DFT results

compound & space group & system & functional & remark & result \\
\hline
orthorhombic Mn$_2$Co$_3$Ga & Cmmm & (010) surface & DFT-r2SCAN & on (010), nearest to Co and Mn & barrier to splitting adsorbed NH3 in r2SCAN 0.93 eV; barrier to splitting gaseous NH3 in r2SCAN 0.16 eV; energy of NH3's fragments side by side in r2SCAN -0.94 eV; transition-state energy for splitting NH3 in r2SCAN 0.158 eV \\
rock-salt tantalum carbide & - & (100) surface & DFT-r2SCAN & on (100), N next to Ta, H to C and Ta & barrier to splitting adsorbed NH3 in r2SCAN 1.21 eV; barrier to splitting gaseous NH3 in r2SCAN 0.33 eV; transition-state energy for splitting NH3 in r2SCAN 0.327 eV \\